Computed values

When the (110) wurtzite-stannite Cu₂ZnGeS₄ surface (Pmn2₁) (ZnS termination above CuS) is calculated with DFT (r2SCAN), the calculated electronic band gap of the surface is 0.91 eV.
When the (010) surface of C24H26Cd2N4O10 (P-1) (ending in H (out of HO) over H (out of CH2O2), CH (out of CH2), H (out of CH2), Cd, CHO2 (out of CH2O2), O (out of HO) and HN) is calculated with r²SCAN+rVV10, the calculated electronic band gap of the surface is 3.65 eV.